Computed values

With DFT-r2SCAN, we obtain for ZrCuGa (P-6m2) a ΔE_hull of 0.0 meV/atom, an atomisation energy per atom of 4.65 eV/atom, a D(E_F) of 0.24 per eV per atom, a band-structure Sommerfeld coefficient γ_band of 1.71 mJ/(mol K²) and a density of 7.53 g cm⁻³.
With DFT-r2SCAN, we obtain for Ba2Pd3Ga4Ge (P-4m2) a ΔE_hull of 68 meV/atom, an atomisation energy per atom of 3.79 eV/atom, a D(E_F) of 0.52 per eV per atom, a band-structure Sommerfeld coefficient γ_band of 12.2 mJ/(mol K²) and a density of 7.29 g cm⁻³.
Calculations on FeNbGe (Pnma) with PBEsol+DMFT yield a γ of 8.841 mJ/(mol K²).
Calculations on SnVZrS6 (P3m1) with PBEsol+DMFT yield a γ of 50.643 mJ/(mol K²).
Calculations on the SnCoMg2 (0001) surface (P6_3/mmc) (thickness t = 8.6 Å) with PBEsol+DMFT yield a γ of 5.656 mJ/(mol K²).
Calculations on NiNb2S4Se2 (C2/m) with PBEsol+DMFT yield a γ of 4.536 mJ/(mol K²).
Calculations on WNi9Si2 (P4/mmm) with DFT-r2SCAN yield a ΔE_hull of 49 meV/atom, an atomisation energy per atom of 5.20 eV/atom, a D(E_F) of 0.72 per eV per atom, a band-structure Sommerfeld coefficient γ_band of 20.4 mJ/(mol K²), a density of 9.80 g cm⁻³ and a DFT+SOC formation energy of -0.264 eV/atom.
With r²SCAN, harmonic, we obtain for ordered Cs2Ga0.5Al0.5Bi2 (P2_1/m) (element: Cs) an upper edge divided by lower edge of the lowest-frequency gap in the r2SCAN phonon spectrum (set to 1 without a gap) of 1.13, an E_ZPE (r2SCAN) of 15.4 meV/atom, a r2SCAN vibrational entropy at 298 K of 278.5 J/(mol K), a r2SCAN Cs-projected mean phonon frequency ⟨ω⟩ of 46 cm⁻¹, a r²SCAN average force constant of cesium of 19 N/m and a square root of the one-axis MSD of cesium atoms at 0 K calculated with the r²SCAN functional of 0.0564 Å.
Calculations on GaSiO3 (P-31m) with r²SCAN, harmonic yield an upper edge divided by lower edge of the lowest-frequency gap in the r2SCAN phonon spectrum (set to 1 without a gap) of 1, an E_ZPE (r2SCAN) of 91.0 meV/atom and a r2SCAN vibrational entropy at 298 K of 63.5 J/(mol K).
With DFT-r2SCAN, we obtain for Pt2Co (P-3m1) a ΔE_hull of 40 meV/atom, an atomisation energy per atom of 5.48 eV/atom, a D(E_F) of 0.84 per eV per atom, a band-structure Sommerfeld coefficient γ_band of 5.91 mJ/(mol K²), a density of 17.56 g cm⁻³ and a DFT+SOC formation energy of -0.097 eV/atom.
Calculations on SnPd2Mg2 (P4/mbm) with DFT-r2SCAN yield a ΔE_hull of 64 meV/atom, an atomisation energy per atom of 3.53 eV/atom, a D(E_F) of 0.31 per eV per atom, a band-structure Sommerfeld coefficient γ_band of 3.70 mJ/(mol K²), a density of 7.06 g cm⁻³ and a DFT+SOC formation energy of -0.551 eV/atom.
With r²SCAN+rVV10, we obtain for glassy hafnium aluminum zirconium oxynitride (Al/(Hf+Al+Zr) = 0.29, Zr/(Hf+Al+Zr) = 0.22, N/(N+O) = 0.45) (remark: a learned potential made the glass) a vibrational entropy at 300 K of 2.21 k_B per atom and a zero point energy E_ZP of 74.1 meV/atom.
Calculations on Ag8Pd4Sr (I4/mmm) with DFT-r2SCAN yield a ΔE_hull of 20 meV/atom, an atomisation energy per atom of 3.35 eV/atom, a D(E_F) of 0.28 per eV per atom, a band-structure Sommerfeld coefficient γ_band of 8.5 mJ/(mol K²) and a density of 9.59 g cm⁻³.
With r²SCAN+rVV10, we obtain for PuIn2Cs3Br9 (C2/m) a ΔE_hull of 56 meV/atom, an atomisation energy per atom of 3.25 eV/atom, a D(E_F) of 0.21 per eV per atom, a band-structure Sommerfeld coefficient γ_band of 7.3 mJ/(mol K²), a density of 4.59 g cm⁻³ and a DFT+SOC formation energy of -1.598 eV/atom.
Calculations on Fe4MnMo (F-43m) with DFT-r2SCAN yield a ΔE_hull of 83 meV/atom, an atomisation energy per atom of 4.50 eV/atom, a D(E_F) of 0.67 per eV per atom, a band-structure Sommerfeld coefficient γ_band of 9.54 mJ/(mol K²) and a density of 8.11 g cm⁻³.
With PBEsol+DMFT, we obtain for NiRhPd3 (Cm) a γ of 39.375 mJ/(mol K²).
Calculations on InIrSr3 (Pmmn) with DFT-r2SCAN yield a ΔE_hull of 117 meV/atom, an atomisation energy per atom of 3.27 eV/atom, a D(E_F) of 0.76 per eV per atom, a band-structure Sommerfeld coefficient γ_band of 9.00 mJ/(mol K²), a density of 5.30 g cm⁻³ and a DFT+SOC formation energy of -0.266 eV/atom.
Calculations on Fe2CoAl2Ga2 (Fmmm) (1 + 1 superlattice) with PBEsol+DMFT yield a γ of 7.735 mJ/(mol K²).
Calculations on Zn2Ag4Sc3 (Cccm) with r²SCAN+rVV10, harmonic, at constant volume yield a harmonic heat capacity C_V at 298 K (r2SCAN) of 215.1 J/(mol K).
Calculations on glassy Al0.69La0.31O1.5 with r²SCAN+rVV10 (remark: a learned potential made the glass) yield a vibrational entropy at 300 K of 2.12 k_B per atom and a zero point energy E_ZP of 78.4 meV/atom.
With r²SCAN+rVV10, we obtain for PdGeSeS2 (C2/m) a phonon contribution to the entropy (T = 50 K) of 18.0 J/(mol K), a phonon contribution to the entropy (T = 100 K) of 51.5 J/(mol K), a phonon contribution to the entropy (T = 200 K) of 110.0 J/(mol K), a phonon contribution to the entropy (T = 298 K) of 152.5 J/(mol K), a phonon contribution to the entropy (T = 600 K) of 235.0 J/(mol K) and a phonon contribution to the entropy (T = 1000 K) of 297.5 J/(mol K).
With DFT-r2SCAN, we obtain for CrW4Ti (C2/m) a ΔE_hull of 89 meV/atom, an atomisation energy per atom of 6.66 eV/atom, a D(E_F) of 0.50 per eV per atom, a band-structure Sommerfeld coefficient γ_band of 7.08 mJ/(mol K²), a density of 15.24 g cm⁻³ and a DFT+SOC formation energy of 0.031 eV/atom.
Calculations on Sr13Al6Ge8O (C2/m) with DFT-r2SCAN yield a ΔE_hull of 0.0 meV/atom, an atomisation energy per atom of 3.61 eV/atom, a D(E_F) of 0.23 per eV per atom, a band-structure Sommerfeld coefficient γ_band of 14.8 mJ/(mol K²) and a density of 3.94 g cm⁻³.
Calculations on LaCoRhAs2 (P4/nmm) with DFT-r2SCAN yield a ΔE_hull of 30 meV/atom, an atomisation energy per atom of 4.90 eV/atom, a D(E_F) of 0.47 per eV per atom, a band-structure Sommerfeld coefficient γ_band of 5.55 mJ/(mol K²) and a density of 8.64 g cm⁻³.